Computed values

r²SCAN gives YB2C2 (space group P4/mbm) a magnetic moment of 0.00 μB/formula unit.
HSE gives PtNi3 (space group R-3m, No. 166) a total magnetic moment per formula unit of 3.05 Bohr magnetons.
r²SCAN gives Y4ThN5 (space group I4/mmm, No. 139) a magnetic moment of 0.00 μB per formula unit.
r2SCAN+rVV10 gives Tl3PO3S (space group R-3) a total spin moment of 0.00 μB/formula unit.
GGA-PBE gives Mn6Hg2CN (space group P4/mmm) (remark: another spin order may be lower) a magnetic moment per formula unit of 18.66 μB.
r²SCAN gives Sc4As3Se (space group Cmmm, No. 65) a total spin moment per formula unit of 0.00 μB.
r²SCAN gives Mg3MnTe4 (space group P-43m, No. 215) a magnetic moment per formula unit of 0.00 μB.
r²SCAN gives CaCu2 (space group Fd-3m) a total magnetic moment per formula unit of 0.00 Bohr magnetons.
r2SCAN+U predicts that Sr2FeMoO6 (space group P21/c) has a total magnetic moment of 4.0 μB per formula unit.
r2SCAN+rVV10 predicts that Cs2MgBr2Cl2 (space group I4/mmm, No. 139) has a net magnetic moment of 0.00 μB/formula unit.
HSEsol predicts that TlAu3S2 (space group P-3m1, No. 164) has a net moment per formula unit of 0.00 μB.
r2SCAN+rVV10 gives Cr2AsTe6 (space group P-31m) a total magnetic moment of 0.00 μB/formula unit.